First-principles data

[r2SCAN meta-GGA] SmSF (P4/nmm, no. 129): cell volume V = 103.7 Å³, number of formula units Z = 2
[DFT-LDA] Mg6ZnAl (Pm-3, no. 200): cell volume V (Z = 1) = 155.5 Å³
[HSE06 hybrid DFT] Cs5AuAs2 (R-3m, no. 166): cell volume V (hexagonal axes) = 979.1 Å³, number of formula units Z = 3
[MS1] ScTaAl4 (F-43m, no. 216): cell volume V (24 atoms) = 400.4 Å³
[PET-MAD-S 1.6 (machine-learned potential)] La4Ni4Ge2AsP (Imm2, no. 44): cell volume V (24 atoms) = 489.3 Å³
[r²SCAN+U] Ba2CrTiO6 (I4/mmm, no. 139): cell volume V = 248.4 Å³, number of atoms in the cell = 20
[r2SCAN meta-GGA] Ca4SiO2 (P4/nmm): cell volume V = 1067 Å³, number of formula units Z = 8, volume per atom = 19.06 Å³
[PET-OMat-S (machine-learned potential)] Mo6PbSe4S4 (P-1): cell volume V (Z = 1) = 309.5 Å³
[vdW-DF2] EuO (Fm-3m): cell volume V = 139.1 Å³, number of formula units Z = 4
[DFT (PBEsol)] YInGa3Al3N8 (Pm): cell volume V = 195.7 Å³, number of atoms in the cell = 16
[r2SCAN meta-GGA] Cd3HgTe4 (P-43m, no. 215): cell volume V = 282.5 Å³, number of formula units Z = 1
[r2SCAN meta-GGA] NaCl-type indium(III) arsenide: cell volume V = 183.7 Å³, number of atoms in the cell = 8, volume per atom = 22.96 Å³